formula, space group, case, method, result
InAs(110) (F-43m)/Gd2O3(110) (Ia-3) interface, -, -, r2SCAN+rVV10, work of separation 0.670 J/m²; shortest distance across 2.16 Å; interface dipole 1.78 eV
C7H9NO2S, P1, under 2 GPa, HSE06+D3, calculated band gap 5.0 eV